We ran PET-OMAD-S (machine-learned potential) on WC-type NbN in P$\bar{6}$m2 and found that its volume of the unit cell is 21.34 Å³, its number of atoms in the cell is 2 and its volume per atom is 10.67 Å³.

We ran DFT-r2SCAN on TaNb$_5$BiTe in Pmm2 and found that its volume of the unit cell (8 atoms) is 149.8 Å³.

We ran r2SCAN+rVV10 on ZrSiTe in P4/nmm (remark: doubtful: it relaxed to a cell whose proportions differ from the given one's by over 8%) and found that its volume of the unit cell is 134.0 Å³ and its number of atoms in the cell is 6.

We ran DFT-PBEsol on LaRu$_3$Si$_2$ in P6/mmm and found that its volume of the unit cell is 97.91 Å³, its number of atoms in the cell is 6 and its volume per atom is 16.32 Å³.

We ran DFT-PBEsol on ordered Na$_{0.5}$Li$_{0.5}$S in P6$_3$/mmc and found that its volume of the unit cell (8 atoms) is 149.7 Å³.

We ran MACE-MPA-0+D3(BJ) (machine-learned potential) on VIn3O4Cl4 in Fmm2 and found that its volume of the unit cell is 924.9 Å³ and its number of formula units Z is 4.

We ran optB88-vdW on InF$_3$ in R$\bar{3}$c and found that its volume of the unit cell (hexagonal axes) is 332.7 Å³, its number of formula units Z is 6 and its volume per atom is 13.86 Å³.

We ran r2SCAN+rVV10 on LaCoSn$_6$ in P4/mmm and found that its volume of the unit cell is 207.0 Å³ and its number of atoms in the cell is 8.

We ran DFT-r2SCAN on BeCdSn2Bi4 in I-4 and found that its volume of the unit cell (Z = 2) is 550.7 Å³ and its volume per atom is 34.42 Å³.

When ZrRuSi in P-62m is calculated with SCAN, the volume of the unit cell (Z = 3) is 141.0 Å³.

We ran DFT-PBEsol on Ba$_2$In$_2$O$_5$ in I$\bar{4}$2m and found that its volume of the unit cell (Z = 2) is 308.6 Å³.

We ran optB88-vdW on β-GaS in P63/mmc and found that its volume of the unit cell (Z = 4) is 177.7 Å³ and its volume per atom is 22.21 Å³.

When Sr$_3$Hg in Cmcm is calculated with DFT-r2SCAN, the volume of the unit cell (Z = 4) is 713.6 Å³ and the volume per atom is 44.60 Å³.

When NpCl$_3$ in P6$_3$/m is calculated with DFT-r2SCAN, the volume of the unit cell (8 atoms) is 205.1 Å³ and the volume per atom is 25.64 Å³.

When ScGeF$_5$ in Ama2 is calculated with r2SCAN+rVV10, the volume of the unit cell is 439.0 Å³, the number of atoms in the cell is 28 and the volume per atom is 15.68 Å³.

When TiNb$_2$Mo$_3$ in Cmmm is calculated with r2SCAN+D3(BJ)+SOC, the volume of the unit cell is 193.6 Å³ and the number of atoms in the cell is 12.

When GaAlAsP in Cm is calculated with r2SCAN+D4, the volume of the unit cell is 512.4 Å³ and the number of formula units Z is 6.

We ran DFT-r2SCAN on Sc2ZrCu3 in P4/mmm and found that its volume of the unit cell is 102.4 Å³ and its number of formula units Z is 1.

When ordered Cd$_{0.25}$Hg$_{0.25}$Zn$_{0.5}$Te in Amm2 is calculated with Stillinger-Weber (force field), the volume of the unit cell is 495.8 Å³ and the number of atoms in the cell is 16.

When Co3Pt in Pm-3m is calculated with DFT-PBEsol, the volume of the unit cell is 46.79 Å³ and the number of atoms in the cell is 4.

We ran MACE-MPA-0 (machine-learned potential) on Rb$_3$SbTe$_4$ in I$\bar{4}$3m and found that its volume of the unit cell (16 atoms) is 725.4 Å³.

When CsPbClBr2 in P4/mmm is calculated with DFT (LDA), the volume of the unit cell (Z = 2) is 376.2 Å³.

We ran DFT-PBEsol on Mg$_8$S$_5$Se$_3$ in P3m1 and found that its volume of the unit cell is 381.5 Å³ and its number of formula units Z is 1.

We ran DFT-r2SCAN on Ni$_4$InSb in C2/m and found that its volume of the unit cell is 163.5 Å³, its number of atoms in the cell is 12 and its volume per atom is 13.63 Å³.

When graphite (C) in P63/mmc is calculated with r2SCAN+rVV10, the volume of the unit cell is 34.89 Å³ and the number of atoms in the cell is 4.

When ordered WSe$_{1.5}$S$_{0.5}$ in Cm is calculated with PET-OMAD-S+D3(BJ) (machine-learned potential), the volume of the unit cell is 438.9 Å³, the number of atoms in the cell is 24 and the volume per atom is 18.29 Å³.

When In$_2$GaAlP$_4$ in P3m1 is calculated with GFN1-xTB (tight binding), the volume of the unit cell is 192.1 Å³ and the number of formula units Z is 1.

We ran DFT-PBEsol on BaCuTeO6 in P312 and found that its volume of the unit cell is 131.3 Å³, its number of atoms in the cell is 9 and its volume per atom is 14.59 Å³.

We ran DFT-r2SCAN on Si$_5$C in I$\bar{4}$m2 and found that its volume of the unit cell is 197.8 Å³ and its number of formula units Z is 2.

When InB$_2$N$_2$As in Fmm2 is calculated with rev-vdW-DF2, the volume of the unit cell (Z = 4) is 326.0 Å³.

We ran DFT-PBE on Pb3C2Ge in P3m1 and found that its volume of the unit cell is 143.7 Å³ and its number of formula units Z is 1.

We ran PET-OMat-S (machine-learned potential) on TiTaO$_4$ in Cmmm and found that its volume of the unit cell is 137.5 Å³ and its number of formula units Z is 2.